DFT results

Crystal & Space group & System & experimental value & Functional & Remark & Result \\
\hline
sodium europium mercury antimonide NaEuHgSb & F-43m & - & - & r²SCAN+rVV10 & - & local magnetic moment on Eu 6.88 μB; local magnetic moment on Sb -0.07 μB \\
UTe2Br6 & P-1 & - & - & r²SCAN+rVV10 & - & average volume per atom 34.8 Å³ per atom \\
Pd2Si & P31m & Ni substituting for Si (site 2 of 2), 1 in 9 & - & PET-OMat-S (machine-learned potential) & - & substitution energy E_sub 1.88 eV \\
tungsten silicide W9Si & P4/mmm & - & - & r2SCAN & - & crystal density 17.99 g/cm³; energy relative to competing phases 1 meV/atom; cohesive energy (E_coh) 7.68 eV/atom; N(EF) 0.35 per eV per atom \\
barium indium phosphide Ba8In2P & C2/m & - & - & r2SCAN & - & barium 5p occupation number per atom 6.0; mean energy of the filled barium 5p states measured from the Fermi level -14.64 eV; indium 5s occupation number per atom 1.7; mean energy of the filled indium 5s states measured from the Fermi level -4.97 eV; indium 5p occupation number per atom 3.3; mean energy of the filled indium 5p states measured from the Fermi level -0.82 eV \\
TaI2Br2 & Immm & - & - & r²SCAN+rVV10 & - & zz component of the Ta electric-field-gradient tensor in its principal axis system -7.31 ×10²¹ V/m²; quadrupole asymmetry parameter for tantalum 0.97; magnitude of the Ta quadrupole coupling constant 560 MHz; highest Ta NQR frequency 108 MHz; zz component of the Br electric-field-gradient tensor in its principal axis system 13.9 ×10²¹ V/m²; quadrupole asymmetry parameter for bromine 0.23 \\
intermetallic Ca2Cu3AuAl4 & P-4m2 & - & - & r2SCAN & metallic, and in good metals electrons carry most of the heat & bulk/shear modulus ratio 2.46; longitudinal sound velocity 4.85 km s⁻¹; sound velocity vT (shear mode) 2.49 km s⁻¹; Debye sound velocity vD 2.79 km s⁻¹; ΘD 315 K; κL,min 0.79 W/(m K) \\
gold indium tin antimonide AuIn2Sn2Sb & P2/m & 1/1 superlattice & - & r²SCAN+D3(BJ)-ATM & - & electronic DOS in a window of about ±0.4 eV centered on the Fermi energy 0.384 states/eV per atom \\
strontium nickel palladium arsenide SrNiPdAs2 & I4/mmm & - & - & r2SCAN & - & average QTAIM charge of Sr 1.41 e; average QTAIM charge of Ni -0.09 e; average QTAIM charge of Pd -0.29 e; average QTAIM charge of As -0.52 e \\
Ca2(CO3)F2 & Pbcn & electrons & - & HSE06 + SOC & - & Seebeck coefficient at 300 K and a carrier concentration of 1e+18 cm⁻³ -726 μV/K; Seebeck coefficient at 300 K and a carrier concentration of 1e+19 cm⁻³ -528 μV/K; Seebeck coefficient at 300 K and a carrier concentration of 1e+20 cm⁻³ -330 μV/K; Seebeck coefficient at 300 K and a carrier concentration of 1e+21 cm⁻³ -140 μV/K \\
Co2AuCuSn4 & P-3m1 & (10-10) surface, 7.0 Å film & - & HISS & doubtful & work function φ 4.61 eV \\
intermetallic Zr2Au3Al2 & C2/m & - & - & r2SCAN & - & DOS at EF 0.37 per eV per atom \\
copper palladium sulfide CuPd7S8 & Pm & - & - & r2SCAN & - & net magnetic moment μ 0.00 Bohr magnetons per atom \\
amorphous Co75B19C6 & - & - & - & r2SCAN & a learned potential made the glass & volumetric mass density 8.22 g/cm³ \\
CdCN2 (cadmium cyanamide) & R-3m & holes & - & HSE06 + SOC & - & Seebeck coefficient at 300 K and a carrier concentration of 1e+18 cm⁻³ 708 μV/K; Seebeck coefficient at 300 K and a carrier concentration of 1e+19 cm⁻³ 510 μV/K; Seebeck coefficient at 300 K and a carrier concentration of 1e+20 cm⁻³ 314 μV/K; Seebeck coefficient at 300 K and a carrier concentration of 1e+21 cm⁻³ 127 μV/K \\
(NH4)2Zn5(HPO3)6·4H2O & P-1 & - & - & r²SCAN+rVV10 & - & average volume of nitrogen atoms by Bader partitioning 16.4 Å3; average volume of hydrogen atoms by Bader partitioning 4.4 Å3; average volume of zinc atoms by Bader partitioning 10.3 Å3; average volume of phosphorus atoms by Bader partitioning 3.8 Å3; average volume of oxygen atoms by Bader partitioning 16.9 Å3 \\
Sc5Ru6Sb & Immm & - & - & r2SCAN & - & average QTAIM charge of Sc 1.50 e; average QTAIM charge of Ru -1.27 e; average QTAIM charge of Sb 0.08 e \\
C7H11NO4S & P-1 & - & - & r²SCAN+rVV10 & - & m*_DOS (electrons) 7.6 m_e; effective conduction band density of states (300 K) 5.3e+20 per cm³; energy separation between the two lowest conduction bands 0.01 eV; valence-band hole effective mass 5.6 m_e; density-of-states mass md* for holes 8.2 m_e; Nv at 300 K 5.9e+20 per cm³ \\
Y8Ge3Te4S & R-3m & - & - & r²SCAN+rVV10 & - & E_f -1.59 eV/atom \\
A-type gadolinium(III) oxide & - & +1.8% shear, axes [11-20] and [1-100] & unstrained Gd2O3 (Ia-3): refractive index 1.96 (single crystal, median index) & HSE06+BSE & doubtful & binding energy Eb of the lowest-energy direct exciton 0.784 eV; n at 589 nm including e–h interaction 2.100 \\
intermetallic V7Os & I4/mmm & - & - & r2SCAN & - & E_f -0.23 eV/atom \\
gold tantalum telluride Au3TaTe4 & P-43m & (100) slab & - & r²SCAN+rVV10 & - & surface ionization energy 4.53 eV \\
beryllium arsenide BeAs2 & C2/c & holes & - & HSE06 + SOC & - & Seebeck coefficient at 300 K and a carrier concentration of 1e+18 cm⁻³ 350 μV/K; Seebeck coefficient at 300 K and a carrier concentration of 1e+19 cm⁻³ 182 μV/K; Seebeck coefficient at 300 K and a carrier concentration of 1e+20 cm⁻³ 84 μV/K; Seebeck coefficient at 300 K and a carrier concentration of 1e+21 cm⁻³ 35 μV/K \\
La2MnPt3Sb4 & P-4m2 & - & - & r2SCAN & - & average volume of lanthanum atoms by Bader partitioning 23.4 Å3; average volume of manganese atoms by Bader partitioning 14.9 Å3; average volume of platinum atoms by Bader partitioning 25.1 Å3; average volume of antimony atoms by Bader partitioning 23.7 Å3 \\